DFT results

| Formula | Space group | Case | Functional | Remark | Result |
|---|---|---|---|---|---|
| YNi2Al3 | P6/mmm, No. 191 | - | r2SCAN | - | interband ε2 (0.5 eV) 76; interband ε2 (0.75 eV) 24; interband ε2 (1 eV) 13; interband ε2 (1.25 eV) 11; interband ε2 (1.5 eV) 12; interband ε2 (2 eV) 14 |
| LaNb2Ge2 | I4/mmm, No. 139 | - | r2SCAN | - | theoretical band gap 0.00 eV |
| BiAuO2 | P21/m | - | r2SCAN | - | theoretical band gap 1.31 eV |
| SnGe | P-6m2, No. 187 | [0001] axis strained by +1.5%, remaining dimensions unchanged | optB86b-vdW | - | density of states within about 0.2 eV of the Fermi level 0.062 states/eV per atom |
| CdScPuO6 | P-31c, No. 163 | - | r²SCAN+U | - | energy above hull 114 meV/atom; density 6.84 g/cm³ |
| CuAl2Br8 | C2/m, No. 12 | - | r²SCAN+U+rVV10 | - | net magnetic moment 0.00 μB/atom |
| Pb2SeTe | Pm | As substituting for Te (site 2 of 3), 1 in 6 | PET-OMat-S (machine-learned potential) | - | substitution energy 1.11 eV |
| KNaNpSe3 | P21/m, No. 11 | - | r²SCAN+rVV10 | - | mean Bader charge (K) 0.79 e; mean Bader charge (Na) 0.86 e; mean Bader charge (Np) 1.91 e; mean Bader charge (Se) -1.19 e |
| Pd4Pt4Al | I4/mmm, No. 139 | - | r2SCAN | - | resistivity times mean free path along worst axis 7.39 ×10⁻¹⁶ Ω m² |
| CsRbScInO4 | P2/m, No. 10 | - | r2SCAN | - | lowest optical phonon at the zone centre (negative if imaginary) 59.78 cm⁻¹; mean electronic relative permittivity 3.958; long-wavelength refractive index (mean over directions) 1.990 |
| defect chalcopyrite ZnGa2Se4 | - | - | rVV10 | - | formation energy -0.61 eV/atom |
| Cu2MoSe4 | I-42m, No. 121 | p-type carriers | r²SCAN + spin-orbit coupling | The undoped crystal's own electrons and holes change the coefficient by 10 μV/K or more up to 10¹⁸ per cm³ at 900 K, and the second set's often at heavier doping and lower temperature too. Those values hang on the gap, and on giving electrons and holes the same relaxation time. r2SCAN usually makes a gap too narrow. HSE06 gives these bands a gap of 1.51 eV | highest power factor over relaxation time (300 K) 13 ×10¹⁰ W/(m K² s); highest power factor over relaxation time (600 K) 33 ×10¹⁰ W/(m K² s); highest power factor over relaxation time (900 K) 49 ×10¹⁰ W/(m K² s) |